Crystal  Space group  Case  Theory  Remark  Result
tetragonal FrNa2TaSe4  I-42m  -  HSE06  -  computed smallest valence-to-conduction band separation at the same k-point 2.92 eV; computed Eg (with SOC) 2.85 eV; computed lowest direct energy gap with spin–orbit effects 2.85 eV
orthorhombic FeZn2  Cmcm  -  r²SCAN  -  spectral extent of optical hyperbolicity 0.00 eV; average imaginary part of the interband relative permittivity (800–2500 nm) 31
orthorhombic Co6OF11  Amm2  -  r2SCAN+U  -  mean atomic volume 11 A^3/atom
Pt(111)/ML PdS2 junction  -  -  r2SCAN+rVV10 with HSE06 band edges  the sheet didn't stay whole; this method failed a lab check: a barrier's change between two contacts, against spectra  ΦBn 0.825 eV; ΦBp 1.412 eV
Mg0.875Cr0.125O  Fm-3m  random solid solution  r²SCAN  -  ΔH_mix 19.8 meV atom⁻¹; interaction parameter Ω 0.362 eV per shared site; mass per unit volume 3.83 g cm⁻³; V/V_Vegard − 1 1.0 %
orthorhombic YTiNO2  I2_12_12_1  -  r2SCAN+D3(BJ)  -  static εr 111
cubic ZrAl7  Fm-3m  -  r²SCAN  -  N_4d(EF) of Zr in states/(eV·Zr atom) 1.06; N_3p(EF) of Al in states/(eV·Al atom) 0.31
Na2HfSnTe4  P2/m  -  r2SCAN+rVV10  -  EFG tensor eigenvalue Vzz for Hf -13.1 ×10²¹ V/m²; (Vxx − Vyy)/Vzz at the Hf site 0.06; absolute value of the nuclear quadrupole coupling constant of hafnium 1064 MHz; highest pure quadrupole resonance frequency of hafnium 228 MHz; EFG tensor eigenvalue Vzz for Sn 1.89 ×10²¹ V/m²; (Vxx − Vyy)/Vzz at the Sn site 0.23
LiDyO2  Pnma  -  r²SCAN  -  EFG tensor eigenvalue Vzz for Li -0.26 ×10²¹ V/m²; (Vxx − Vyy)/Vzz at the Li site 0.11; absolute value of the nuclear quadrupole coupling constant of lithium 0.249 MHz; highest pure quadrupole resonance frequency of lithium 0.125 MHz
Zn2SnSiAs4  I-4  Zn on Sn's site, in the growth that favours it most  r2SCAN with HSE06 band edges  further charges may be stable  midgap formation energy 0.19 eV
Ca6GeO8  Fm-3m  (210) surface  r²SCAN  -  surface formation energy 1.1 J m-2
monoclinic SiF4  C2/c  +2% biaxial strain in the (001) plane, other dimensions held  HSE06+BSE  -  ground-state direct-exciton binding energy 3.389 eV; optical gap (lowest bright exciton) 7.967 eV; real part of the complex refractive index at 589 nm with excitonic effects 1.347
monoclinic CaIn2F8  C2/m  at 300 K  r²SCAN  -  frequency at 50% cumulative lattice thermal conductivity for 100 nm grains 55 1/cm; frequency at 90% cumulative lattice thermal conductivity for 100 nm grains 223 1/cm
triclinic Na2W4O13  P-1  -  G₀W₀@r2SCAN (with r2SCAN's spin-orbit coupling added)  -  computed Eg^dir (G0W0+SOC) 4.50 eV; computed Eg,dir − Eg (G0W0+SOC) 0.03 eV
trigonal VFe3Si2  P-3m1  -  r²SCAN  -  avg. Bader charge (V) 1.05 e; avg. Bader charge (Fe) -0.44 e; avg. Bader charge (Si) 0.13 e
hexagonal Sn  P6_3/mmc  -  r²SCAN  -  450 nm reflectance 89 %; 550 nm reflectance 88 %; 633 nm reflectance 86 %; 650 nm reflectance 86 %